GGA-PBEsol predicts that orthorhombic NaAlF4 (space group Cmcm) has a unit cell volume (24 atoms) of 287.8 Å³ and a volume per atom of 11.99 Å³. r2SCAN meta-GGA gives lizardite-type Co3Si2O5(OH)4 (space group P31m) a unit cell volume (18 atoms) of 180.4 Å³ and a volume per atom of 10.02 Å³. GGA-PBEsol gives monoclinic SiGe (space group C2) a unit cell volume of 428.8 Å³, a number of formula units Z of 10 and a volume per atom of 21.44 Å³. HISS gives AuCu3-type ScGa3 a unit cell volume (4 atoms) of 67.02 Å³. GGA-PBEsol gives monoclinic KAlTe2 (space group C2/c) a unit cell volume (Z = 4) of 568.3 Å³. r2SCAN+SOC gives hexagonal LaTiAl4 (space group P6/mmm) a unit cell volume of 120.7 Å³ and a number of atoms in the cell of 6. r2SCAN meta-GGA predicts that orthorhombic ZrPt6Cu5 (space group Cmmm) has a unit cell volume (Z = 2) of 341.0 Å³ and a volume per atom of 14.21 Å³. HSE06+D3 predicts that orthorhombic CsPbBr3 (space group Pnma) has a unit cell volume (Z = 4) of 723.4 Å³. GGA-PBEsol predicts that monoclinic Ru2Ir3Co2 (space group C2/m) has a unit cell volume (Z = 2) of 180.1 Å³. optB88-vdW predicts that rhombohedral In2ZrN2 (space group R-3m) has a unit cell volume (hexagonal axes, Z = 3) of 272.6 Å³ and a volume per atom of 18.17 Å³. PET-OMAD-S (machine-learned potential) predicts that tetragonal NiPdSi4 (space group P4/mmm) has a unit cell volume of 86.88 Å³ and a number of atoms in the cell of 6. r2SCAN+D3(BJ)-ATM gives Cd3HgS3Te (space group Cm) a unit cell volume (16 atoms) of 438.0 Å³. PET-OMat-S (machine-learned potential) gives Ti2WB2 (space group P4/mbm) a unit cell volume of 116.1 Å³ and a number of formula units Z of 2. GGA-PBEsol gives trigonal HgZn5Se6 (space group P3m1) a unit cell volume (12 atoms) of 280.3 Å³. rVV10 predicts that triclinic C14N2H6SeS (space group P1) has a unit cell volume (24 atoms) of 272.3 Å³. HSEsol+SOC gives Sr2Ag3In (space group Cm) a unit cell volume of 312.7 Å³ and a number of atoms in the cell of 12.